First-principles data

hexagonal LaZn5(0001)/cubic InSb(111)A stack
functional: r2SCAN+rVV10
remark: this method failed a lab check: work of separation
interface separation energy: 1.62 J/m2